Computed values

crystal, symmetry, system, theory, result
Ni₈Pt₂Sb, C2/m, -, r2SCAN meta-GGA, Ni 3d orbital occupancy per atom 8.8; occupied Ni 3d band center relative to the Fermi level -2.00 eV; Pt 5d orbital occupancy per atom 9.0; occupied Pt 5d band center relative to the Fermi level -3.91 eV; Sb 5s orbital occupancy per atom 1.6; occupied Sb 5s band center relative to the Fermi level -11.14 eV
HfRhSn, P6̄2m, -, r2SCAN meta-GGA, minimum rhodium–tin bond distance d_min 2.67 Å; minimum hafnium–rhodium bond distance d_min 2.88 Å
BaCaMgP₂, Cmc2₁, conduction electrons, HSE06 + SOC, maximum power factor divided by relaxation time at 300 K 4.3 ×10¹⁰ W/(m K² s); maximum power factor divided by relaxation time at 600 K 14 ×10¹⁰ W/(m K² s); maximum power factor divided by relaxation time at 900 K 29 ×10¹⁰ W/(m K² s)
Cd4Te2SeS, I-42m, -, "the study of doping limits (r²SCAN, against HSE06's band edges)", "n-type Fermi-level pinning position below the conduction band edge -0.76 eV; EF − EV at the p-type doping limit -0.16 eV; max(n-type doping limit below CBM, p-type doping limit above VBM) -0.16 eV"